{"compound": "Ti3C2P", "space_group": "P63/mmc", "method": "DFT-r2SCAN", "ratio of absorption cross-section to particle volume for a small sphere suspended in water at wavelengths of 400 to 700 nm [μm²/μm³]": 13, "ratio of absorption cross-section to particle volume for a small sphere suspended in water at wavelengths of 700 to 1350 nm [μm²/μm³]": 4.7}
{"compound": "Cu1 Nb1 Ni4", "space_group": "F-43m", "method": "DFT-r2SCAN", "ratio of absorption cross-section to particle volume for a small sphere suspended in water at wavelengths of 400 to 700 nm [μm²/μm³]": 12, "ratio of absorption cross-section to particle volume for a small sphere suspended in water at wavelengths of 700 to 1350 nm [μm²/μm³]": 3.2}
{"compound": "As1 Ba2 Bi2 In2", "space_group": "C2/m", "method": "r2SCAN+rVV10", "ratio of absorption cross-section to particle volume for a small sphere suspended in water at wavelengths of 400 to 700 nm [μm²/μm³]": 21, "ratio of absorption cross-section to particle volume for a small sphere suspended in water at wavelengths of 700 to 1350 nm [μm²/μm³]": 5.4}
{"compound": "Ga3 La2 Mg1 Pd4", "space_group": "P-4m2", "method": "DFT-r2SCAN", "ratio of absorption cross-section to particle volume for a small sphere suspended in water at wavelengths of 400 to 700 nm [μm²/μm³]": 28, "ratio of absorption cross-section to particle volume for a small sphere suspended in water at wavelengths of 700 to 1350 nm [μm²/μm³]": 5.1}
{"compound": "Ga3 In3 Sn1", "space_group": "R-3", "method": "DFT-r2SCAN", "ratio of absorption cross-section to particle volume for a small sphere suspended in water at wavelengths of 400 to 700 nm [μm²/μm³]": 4.2, "ratio of absorption cross-section to particle volume for a small sphere suspended in water at wavelengths of 700 to 1350 nm [μm²/μm³]": 1.2}
{"compound": "Ca1 In6 La5", "space_group": "Cmmm", "method": "DFT-r2SCAN", "ratio of absorption cross-section to particle volume for a small sphere suspended in water at wavelengths of 400 to 700 nm [μm²/μm³]": 18, "ratio of absorption cross-section to particle volume for a small sphere suspended in water at wavelengths of 700 to 1350 nm [μm²/μm³]": 4.0}
{"compound": "Al6 Ga12 V1", "space_group": "R-3", "method": "DFT-r2SCAN", "ratio of absorption cross-section to particle volume for a small sphere suspended in water at wavelengths of 400 to 700 nm [μm²/μm³]": 6.6, "ratio of absorption cross-section to particle volume for a small sphere suspended in water at wavelengths of 700 to 1350 nm [μm²/μm³]": 2.1}
{"compound": "SrPt2InSi", "space_group": "P4/nmm", "method": "DFT-r2SCAN", "ratio of absorption cross-section to particle volume for a small sphere suspended in water at wavelengths of 400 to 700 nm [μm²/μm³]": 29, "ratio of absorption cross-section to particle volume for a small sphere suspended in water at wavelengths of 700 to 1350 nm [μm²/μm³]": 5.8}